[r2SCAN+rVV10 with HSE06 band edges] Ba2 Ge2 Te5 (Pna21), Sb substituting for Te, 4a site at (0.06, 0.68, 0.95): (0/-) acceptor level above the valence band = 0.57 eV, (0/-) acceptor level below the conduction band = 0.78 eV
[HSE] Ba2CaAl2P4 (C2/m), C on P's site, site 4i at 0.21 0 0.17: (0/-) acceptor level above the valence band = 0.04 eV, (0/-) acceptor level below the conduction band = 0.97 eV
[HSE] half-Heusler YPdBi, Sn substituting for Bi: (0/-) acceptor level above the valence band = 0.00 eV, (0/-) acceptor level below the conduction band = 0.30 eV
[r2SCAN with HSE06 band edges] Ag1 Cd1 Cu1 Se4 Si1 (I-4), N substituting for Se (remark: further charges may be stable): (0/-) acceptor level above the valence band = 0.38 eV, (0/-) acceptor level below the conduction band = 0.99 eV
[r2SCAN+rVV10 with HSE06 band edges] As1 Ge1 Se1 (C2/m), Br substituting for Se (remark: further charges may be stable): (+/-) transition level above the valence band = 0.68 eV, (+/-) transition level below the conduction band = 0.41 eV
[HSE] ScVO2(SeO3)2 (P21/c), O vacancy, site 4e at 0.5 0.57 0.97: (-/2-) double acceptor level above the valence band = 3.71 eV, (-/2-) double acceptor level below the conduction band = 0.25 eV
[HSE] O7 Se1 Te2 (Pmn21), Mn substituting for Te: (2-/3-) triple acceptor level above the valence band = 3.91 eV, (2-/3-) triple acceptor level below the conduction band = 0.64 eV
[DD-RSH-CAM] Ag2 Mg1 S4 Sn1 (P-42m), antisite Sn on the Mg sublattice (remark: further charges may be stable): (2+/+) double donor level above the valence band = 1.22 eV, (2+/+) double donor level below the conduction band = 0.93 eV, (+/0) donor level above the valence band = 1.27 eV, (+/0) donor level below the conduction band = 0.89 eV
[HSE] Ba1 F5 Ga1 (P212121), Sn substituting for Ga: (+/-) transition level above the valence band = 5.81 eV, (+/-) transition level below the conduction band = 2.73 eV
[HSE] O6 Sn1 Ta2 (C2/c), H interstitial: (+/-) transition level above the valence band = 2.48 eV, (+/-) transition level below the conduction band = 0.55 eV
[r2SCAN with HSE06 band edges] F13 Hf2 Na5 (C2/m), F vacancy, Wyckoff 8j, x = 0.13, y = 0.27, z = 0.93 (remark: further charges may be stable): (+/0) donor level above the valence band = 7.35 eV, (+/0) donor level below the conduction band = 1.68 eV, (0/-) acceptor level above the valence band = 8.39 eV, (0/-) acceptor level below the conduction band = 0.63 eV
[HSE] triclinic Mg2B2O5, H interstitial: (+/-) transition level above the valence band = 4.31 eV, (+/-) transition level below the conduction band = 2.87 eV
[DD-RSH-CAM] bixbyite In2O3, Sr substituting for In, 8a site at (0, 0, 0) (remark: further charges may be stable): (+/0) donor level above the valence band = 1.54 eV, (+/0) donor level below the conduction band = 2.16 eV, (0/-) acceptor level above the valence band = 1.71 eV, (0/-) acceptor level below the conduction band = 1.99 eV
[r2SCAN+rVV10 with HSE06 band edges] As3 Ga5 Se3 (Pmm2), antisite Se on the Ga sublattice, 2h position, fractional coordinates 0.5, 0.17, 0.5: (+/0) donor level above the valence band = 0.46 eV, (+/0) donor level below the conduction band = 1.01 eV, (0/-) acceptor level above the valence band = 0.56 eV, (0/-) acceptor level below the conduction band = 0.90 eV
[r2SCAN with HSE06 band edges] AgGaS2 (Pna21), interstitial Ag: (+/0) donor level above the valence band = 2.35 eV, (+/0) donor level below the conduction band = 0.03 eV
[HSE] Ag1 In1 Mg2 Te4 (I-42m), antisite Mg on the In sublattice: (0/-) acceptor level above the valence band = 0.15 eV, (0/-) acceptor level below the conduction band = 1.91 eV
[DD-RSH-CAM] ordered BaZr0.5Ti0.5O3 (Fm-3m), Nb substituting for Zr (remark: further charges may be stable): (+/0) donor level above the valence band = 3.99 eV
[HSE] Al1 P1 S4 (P-42c), F substituting for S: (+/0) donor level above the valence band = 0.81 eV, (+/0) donor level below the conduction band = 2.92 eV, (0/-) acceptor level above the valence band = 1.90 eV, (0/-) acceptor level below the conduction band = 1.83 eV
[r2SCAN with HSE06 band edges] stannite Cu2CdSnS4 (I-42m), antisite Cu on the Cd sublattice: (0/-) acceptor level above the valence band = 0.12 eV, (0/-) acceptor level below the conduction band = 0.95 eV
[r2SCAN+rVV10 with HSE06 band edges] In2 Mg2 Se5 (P-3m1), Se vacancy, 1a site at (0, 0, 0) (remark: further charges may be stable): (2+/+) double donor level above the valence band = 1.39 eV, (2+/+) double donor level below the conduction band = 0.06 eV, (+/0) donor level above the valence band = 1.43 eV, (+/0) donor level below the conduction band = 0.01 eV
[r2SCAN+rVV10 with HSE06 band edges] ordered Mg0.5Hg0.5SnP2 (I-4), Mg vacancy (remark: further charges may be stable): (2+/+) double donor level above the valence band = 0.49 eV, (2+/+) double donor level below the conduction band = 0.85 eV, (+/2-) transition level above the valence band = 0.68 eV, (+/2-) transition level below the conduction band = 0.67 eV
[HSE] cubic BAs (F-43m), As on B's site next to C on As's site (remark: As_B–C_As(0) can rearrange into a lower defect; As_B–C_As can rearrange into a lower defect): (0/-) acceptor level above the valence band = 1.61 eV, (0/-) acceptor level below the conduction band = 0.22 eV
[HSE] RbLaW2O8 (C2/m), N on O's site, site 4i at 0.49 0 0.65 (remark: further charges may be stable): (3+/+) transition level above the valence band = 1.39 eV, (3+/+) transition level below the conduction band = 3.81 eV, (+/0) donor level above the valence band = 1.65 eV, (+/0) donor level below the conduction band = 3.54 eV, (0/-) acceptor level above the valence band = 2.18 eV, (0/-) acceptor level below the conduction band = 3.02 eV
[r²SCAN] h-BN (P63/mmc), Be substituting for B next to antisite B on the N sublattice (remark: B_N–Be_B(+1) may not be converged): (+/0) donor level above the valence band = 1.27 eV